Simulation summary

[r²SCAN] SrCa3Ru2Ga2 (Cm): volume of the conventional unit cell = 952.2 Å³, number of formula units Z = 4
[Stillinger-Weber (force field)] Zn5Se2Te3 (Imm2, no. 44): volume of the conventional unit cell = 521.8 Å³, number of formula units Z = 2
[r²SCAN] Li2ReO3 (R-3c, no. 167): volume of the conventional unit cell (hexagonal axes) = 315.7 Å³, number of formula units Z = 6
[HSE06+D3] SbSe2 (C2/m, no. 12): volume of the conventional unit cell (Z = 4) = 341.5 Å³